Task: estimate the DFT (r2SCAN) result for Sc3HfAu4 in #166.
Answer: average partial charge on scandium by Bader partitioning 1.65 e, average partial charge on hafnium by Bader partitioning 1.78 e and average partial charge on gold by Bader partitioning -1.68 e

Task: estimate the DFT (r2SCAN) result for calcite-type scandium borate in #167.
Answer: axial thermal expansivity (1/a)(da/dT) at 300 K 1.6 10⁻⁶/K, thermal expansion coefficient along the b axis at 300 K 1.6 10⁻⁶/K and axial thermal expansivity αc at 300 K 12.2 10⁻⁶/K
When it is measured, the linear thermal expansion coefficient is 1.24 10⁻⁶/K (calcite type, in the basal plane, 298 K) and the linear thermal expansion coefficient is 9.72 10⁻⁶/K (calcite type, along c, 298 K).

Task: estimate the DFT (r2SCAN) result for TiTa4N6 in P6322.
Answer: formation energy -1.47 eV per atom

Q: What does DFT-LDA give for MnFe2Ni in #123 (+1.6% equibiaxial strain in (001)) (remark: doubtful)?
A: The DOS within ~0.2 eV of EF is 1.255 states/eV per atom, the mean Fermi velocity ⟨vF⟩ is 2.777 10⁵ m/s, the spin polarization near the Fermi level is 2.87 % and the maximum local spin moment is 1.583 Bohr magnetons.

Task: estimate the DFT (r2SCAN) result for Ga4SnO8 in C2/m (at 600 K).
Answer: median heat-carrier MFP 21 nm, median vg (heat carriers) 3.3 km s⁻¹ and median τ of heat-carrying phonons 6.3 ps

Task: estimate the DFT (r2SCAN) result for Pd8Sn2Te in #139.
Answer: density of states at the Fermi level 0.40 per eV per atom

Task: estimate the DFT (r2SCAN) result for Zr2Ni4AlSb in #164.
Answer: 11 component of the elastic stiffness tensor in Voigt notation 277 GPa, 12 component of the elastic stiffness tensor in Voigt notation 123 GPa, 13 component of the elastic stiffness tensor in Voigt notation 103 GPa, 33 component of the elastic stiffness tensor in Voigt notation 232 GPa, 44 component of the elastic stiffness tensor in Voigt notation 76.2 GPa and 14 component of the elastic stiffness tensor in Voigt notation -11.4 GPa

Q: What does DFT (r2SCAN) give for SrIrGa in P-6m2?
A: The color coordinate L* is 78, the CIE a* is -1, the CIELAB b* is 0.00 and the C* (CIELAB color) is 1.

Q: What does hybrid DFT (HSE06) give for Y2HgO4 in #12?
A: The calculated direct gap Eg^dir is 3.82 eV, the calculated band gap with SOC is 3.73 eV and the calculated min. direct gap (incl. SOC) is 3.85 eV.

Task: estimate the MS0 result for Li8ZrSnO8 in #38.
Answer: conduction-band effective mass 0.72 m0

Q: What does DFT (r2SCAN) give for Np3PN6 in #36?
A: The electron effective mass mn* (density of states) is 2.5 m0, the effective density of states in the conduction band at 300 K is 9.8e+19 cm^-3, the separation between the lowest conduction band and the next one of the same spin is 0.00 eV, the E_CBM(opposite spin) − E_CBM is 1.15 eV, the hole effective mass mh* is 6.1 m0 and the valence-band density-of-states effective mass is 3.9 m0.

Task: estimate the r2SCAN+rVV10 result for C20H12Cd3N2O12 in P-1.
Answer: B/G ratio 2.39, longitudinal elastic wave velocity (vl) 4.57 km s⁻¹, transverse elastic wave velocity vt 2.37 km s⁻¹, mean sound speed 2.65 km s⁻¹, Debye temperature (ΘD) 371 K and κL,min 1.1 W/(m·K)

Task: estimate the DFT (r2SCAN) result for MgMnRhCu in I-4m2.
Answer: interband ε2 at 0.5 eV 62, interband ε2 at 0.75 eV 51, interband ε2 at 1 eV 57, interband ε2 at 1.25 eV 41, interband ε2 at 1.5 eV 32 and interband ε2 at 2 eV 21

Q: What does hybrid DFT (HSE06) give for MgTa4InC2 in #187 (remark: doubtful: it includes the strain energy of another functional's geometry)?
A: The formation energy is -0.46 eV per atom.

Q: What does DFT (r2SCAN) give for SrBi2O4 in I41 (remark: signs depend on the cell's orientation)?
A: The electro-optic coefficient r33 is -7.05 pm/V, the electro-optic coefficient r41 is 2.30 pm/V, the electro-optic coefficient r51 is -1.82 pm/V and the electro-optic coefficient r13 is -0.62 pm/V.

Task: estimate the DFT (PBEsol) result for CdSr2O3 in #15.
Answer: V/N 15.4 Å³/atom